{"formula": "Sr2NiO2Br2", "sg": "I4/mmm", "case": "spins ferromagnetic", "xc": "HSE06+D3(BJ)", "remark": "doubtful: the run may have ended in a false, metastable or unconverged electronic or spin state", "net moment [μB per atom]": 0.0}
{"formula": "CaY4Pd15", "sg": "P4/mmm", "xc": "DFT-r2SCAN", "field gradient Vzz (Ca) [×10²¹ V/m²]": 0.05, "field gradient's asymmetry (Ca)": 0.00, "quadrupole coupling size (Ca) [MHz]": 0.052, "highest NQR line (Ca) [MHz]": 0.011}
{"formula": "triclinic CuC10N2H8Cl4", "sg": "P-1", "xc": "r²SCAN+rVV10", "distance to the next valence band of its spin [eV]": 0.17}
{"formula": "monoclinic ZrSi2O6", "sg": "C2/c", "xc": "DFT-HSE06", "computed least direct gap [eV]": 6.88}